DFT results

r2SCAN+rVV10 run on rhombohedral InPt3As5 in R3m finished: unit cell volume (hexagonal axes, 27 atoms) = 551.1 Å³, volume per atom = 20.41 Å³
SevenNet-l3i5 (machine-learned potential) run on V4GaS8 in F-43m finished: unit cell volume (52 atoms) = 920.8 Å³
PBE+U run on monoclinic CrRbCl3 in C2/c finished: unit cell volume (40 atoms) = 1170 Å³
DFT-LDA run on tetragonal CdGeTe2 in I4/mcm finished: unit cell volume = 425.2 Å³, number of formula units Z = 4
r²SCAN run on LaPtSn in P-6m2 finished: unit cell volume (3 atoms) = 75.25 Å³
GGA-PBEsol run on orthorhombic Pd14PtFe in Amm2 finished: unit cell volume = 463.4 Å³, number of formula units Z = 2
Vashishta (force field) run on triclinic SiO2 in P1 finished: unit cell volume = 202.8 Å³, number of formula units Z = 4, volume per atom = 16.90 Å³
r2SCAN+U run on monoclinic AgMn6P7O24 in P21/m finished: unit cell volume (76 atoms) = 899.8 Å³
r²SCAN run on monoclinic SnInPt2Sr in P21/m finished: unit cell volume (Z = 2) = 233.3 Å³
GGA-PBEsol run on cubic CdSr2SeO6 in Fm-3m finished: unit cell volume (40 atoms) = 506.9 Å³, volume per atom = 12.67 Å³
r²SCAN run on orthorhombic Al6CuNiIr2 in Amm2 finished: unit cell volume (20 atoms) = 270.4 Å³
r²SCAN run on orthorhombic CuPd3H2 in Cmmm finished: unit cell volume = 124.7 Å³, number of formula units Z = 2